DFT results

Crystal & Symmetry & Method & Result \\
\hline
rhombohedral Li$_{2}$MnRh$_{3}$O$_{8}$ & R$\bar{3}$m & r2SCAN+U & energy above hull 5 meV/atom; states at Fermi level 0.42 per eV per atom; unenhanced Sommerfeld coefficient 14.0 mJ/(mol K²); density 5.66 g/cm³ \\
Ba2AgZn4Ge3 & P-4m2 & r2SCAN meta-GGA & energy above hull 28 meV/atom; cohesive energy 2.84 eV/atom; states at Fermi level 0.33 per eV per atom; unenhanced Sommerfeld coefficient 7.7 mJ/(mol K²); density 6.56 g/cm³ \\
tetragonal LiEu$_{2}$H$_{4}$ & I4/mmm & r2SCAN meta-GGA & energy above hull 24 meV/atom; cohesive energy 2.74 eV/atom; states at Fermi level 0.50 per eV per atom; unenhanced Sommerfeld coefficient 8.26 mJ/(mol K²); density 5.95 g/cm³ \\
AgI2Br4 & P1 & r2SCAN+rVV10 & energy above hull 59 meV/atom; cohesive energy 1.83 eV/atom; states at Fermi level 0.28 per eV per atom; unenhanced Sommerfeld coefficient 4.55 mJ/(mol K²); density 5.01 g/cm³; formation energy with spin-orbit coupling -0.121 eV/atom \\
tetragonal CaMg$_{4}$Sn$_{2}$ & P4$_{2}$/mnm & r2SCAN meta-GGA & energy above hull 54 meV/atom; cohesive energy 2.54 eV/atom; states at Fermi level 0.36 per eV per atom; unenhanced Sommerfeld coefficient 6.02 mJ/(mol K²); density 3.51 g/cm³; formation energy with spin-orbit coupling -0.337 eV/atom \\
tetragonal MnNi$_{12}$Cu$_{3}$ & P4/mmm & r2SCAN meta-GGA & energy above hull 42 meV/atom; cohesive energy 4.43 eV/atom; states at Fermi level 0.76 per eV per atom; unenhanced Sommerfeld coefficient 28.8 mJ/(mol K²); density 9.12 g/cm³ \\
rhombohedral Zn$_{3}$Rh$_{3}$O$_{8}$ & R$\bar{3}$m & r2SCAN meta-GGA & energy above hull 9 meV/atom; cohesive energy 4.34 eV/atom; states at Fermi level 0.20 per eV per atom; unenhanced Sommerfeld coefficient 6.4 mJ/(mol K²); density 6.86 g/cm³ \\
cubic Ca$_{6}$SbO$_{8}$ & Fm$\bar{3}$m & r2SCAN meta-GGA & energy above hull 83 meV/atom; cohesive energy 5.36 eV/atom; states at Fermi level 0.16 per eV per atom; unenhanced Sommerfeld coefficient 5.9 mJ/(mol K²); density 3.71 g/cm³; formation energy with spin-orbit coupling -2.841 eV/atom \\
rhombohedral Y$_{8}$PtSe$_{4}$S$_{3}$ & R$\bar{3}$m & r2SCAN meta-GGA & energy above hull 7 meV/atom; cohesive energy 5.65 eV/atom; states at Fermi level 0.35 per eV per atom; unenhanced Sommerfeld coefficient 13.1 mJ/(mol K²); density 5.89 g/cm³; formation energy with spin-orbit coupling -2.049 eV/atom \\
PdIn2 & Fddd & r2SCAN meta-GGA & energy above hull 42 meV/atom; cohesive energy 3.41 eV/atom; states at Fermi level 0.31 per eV per atom; unenhanced Sommerfeld coefficient 2.19 mJ/(mol K²); density 9.08 g/cm³ \\
orthorhombic Y$_{3}$GeC & Cmcm & r2SCAN meta-GGA & energy above hull 12 meV/atom; cohesive energy 5.47 eV/atom; states at Fermi level 0.38 per eV per atom; unenhanced Sommerfeld coefficient 4.45 mJ/(mol K²); density 5.26 g/cm³ \\
tetragonal Rh$_{2}$PdCu$_{9}$ & P4/mmm & r2SCAN meta-GGA & energy above hull 32 meV/atom; cohesive energy 4.17 eV/atom; states at Fermi level 0.73 per eV per atom; unenhanced Sommerfeld coefficient 20.5 mJ/(mol K²); density 10.01 g/cm³ \\
hexagonal Ti$_{6}$VTe$_{2}$ & P$\bar{6}$2m & r2SCAN meta-GGA & energy above hull 67 meV/atom; cohesive energy 4.48 eV/atom; states at Fermi level 0.59 per eV per atom; unenhanced Sommerfeld coefficient 12.60 mJ/(mol K²); density 6.08 g/cm³; formation energy with spin-orbit coupling -0.324 eV/atom \\
tetragonal MoRhPd$_{2}$ & P4mm & r2SCAN meta-GGA & energy above hull 50 meV/atom; cohesive energy 4.92 eV/atom; states at Fermi level 0.81 per eV per atom; unenhanced Sommerfeld coefficient 7.68 mJ/(mol K²); density 11.6 g/cm³ \\
rhombohedral Sc$_{8}$C$_{3}$O & R$\bar{3}$m & r2SCAN meta-GGA & energy above hull 8 meV/atom; cohesive energy 5.82 eV/atom; states at Fermi level 0.49 per eV per atom; unenhanced Sommerfeld coefficient 13.9 mJ/(mol K²); density 3.36 g/cm³ \\
tetragonal MnRh$_{6}$Cu & P4/mmm & r2SCAN meta-GGA & energy above hull 61 meV/atom; cohesive energy 5.04 eV/atom; states at Fermi level 1.34 per eV per atom; unenhanced Sommerfeld coefficient 25.28 mJ/(mol K²); density 11.32 g/cm³ \\